Simulation summary

| formula | space group | method | unit cell volume (8 atoms) [Å³] |
|---|---|---|---|
| SiGe | Pm | LDA | 164.6 |